First-principles data

## NiMnF6 [R-3]
DFT (HSE06) results
E<sub>g</sub> (HSE06 starting point for G₀W₀): 3.69 eV